Simulation summary

1. Ti3GeTe8 (P2): r2SCAN+SOC (remark: doubtful: it includes the strain energy of another functional's geometry) ΔH_mix relative to GeTe2 (Pbcn) and TiTe2 (Pbcn) 21.07 meV atom⁻¹